Simulation summary

Compound & Symmetry & System & Method & Result \\
\hline
RaSrMgMoO6 & F-43m & - & HSE06 & frequency of the lowest Γ-point optical mode (negative values denote imaginary frequencies) 52.06 1/cm \\
Ba2LuPO6 & Fm-3m & +1.6% (001) biaxial strain, out-of-plane dimension fixed & PBEsol & frequency of the lowest Γ-point optical mode (negative values denote imaginary frequencies) 127.6 1/cm; average high-frequency dielectric constant 4.537; orientationally averaged refractive index in the long-wavelength limit 2.130; birefringence (n_e − n_o) -0.002 \\